Calculated properties

compound & space group & theory & result \\
\hline
La2MnRu2 & Immm & r2SCAN meta-GGA & energy above hull (E$_{hull}$) 52 meV/atom; E$_{coh}$ per atom 4.92 eV atom⁻¹; electronic density of states at the Fermi level N(E$_F$) 0.56 per eV per atom; band-structure Sommerfeld coefficient γ$_{band}$ 6.65 mJ/(mol K²); crystallographic density D$_x$ 8.16 g/cm^3 \\
Hf$_2$Mn$_3$Ga & R-3m, rhombohedral & PBEsol+DMFT & Sommerfeld coefficient γ 23.664 mJ/(mol K²) \\